| crystal | space group | theory | result |
|---|---|---|---|
| C7H7NO3S | P-1 | r2SCAN+rVV10 | effective electron mass at 11° to the [101] direction 2.1 m_e; effective electron mass at 7° to the [10−1] direction 6.1 m_e; me* at 6° from the (010) plane normal 23 m_e |
| KBa₂UO₅ | No. 71 | r2SCAN+U | conduction-band effective mass along b 1.4 m_e; electron effective mass along [001] 2.1 m_e; effective mass of electrons along the crystallographic a axis 4.3 m_e |
| Cs3HoF6 | C2/m | r2SCAN | mn* at 4° to the bc-plane normal 0.46 m_e; conduction-band effective mass along b 0.49 m_e; electron effective mass in a direction tilted 4 degrees from the c axis 0.56 m_e |
| Ba₂Ti₃Ru₄O₁₈ | No. 14 | r2SCAN | electron effective mass along [001] 0.74 m_e; conduction-band effective mass along b 2.9 m_e |